DFT results

At the HISS level, Hf₂RhNi (#123) (remark: doubtful) shows an average Fermi velocity of 4.731 10⁵ m/s.
According to PBEsol, Zr₂SnB (#166) (remark: doubtful) has an average Fermi velocity of 5.658 10⁵ m/s.
According to r2SCAN+rVV10, CsCl-type cobalt monosilicide has an average Fermi velocity of 2.542 10⁵ m/s, a spin polarisation in the vicinity of the Fermi level of -66.10 % and a highest spin moment of any atom of 0.940 Bohr magnetons.
At the r2SCAN level, FePdPt₂ (#123) (-0.75% [110] uniaxial strain) (remark: doubtful) shows an average Fermi velocity of 3.945 10⁵ m/s and a spin polarisation in the vicinity of the Fermi level of -45.31 %.